First-principles data

Calculations on HfPt₂Ga [No. 194] (+1.5% biaxial strain in the (11-20) plane) with WC yield a density of states within about 0.2 eV of the Fermi level of 0.429 states/eV per atom. With DFT (r2SCAN), we obtain for HfNi₃ [No. 194] a field gradient Vzz (Hf) of -6.41 ×10²¹ V/m², a field gradient's asymmetry (Hf) of 0.00, a quadrupole coupling size (Hf) of 522 MHz, a highest NQR line (Hf) of 112 MHz, a field gradient Vzz (Ni) of 3.21 ×10²¹ V/m² and a field gradient's asymmetry (Ni) of 0.97.